Calculated properties

| Compound | Symmetry | Case | Theory | Band gap of the bands used, in HSE06 with spin-orbit coupling, negative for an overlap [eV] |
|---|---|---|---|---|
| Al2MgGeN4 | I-42m | temperature: 300, bands: hse06, doping: 19 | r²SCAN's bands fitted to HSE06's (with spin-orbit coupling) | 4.69 |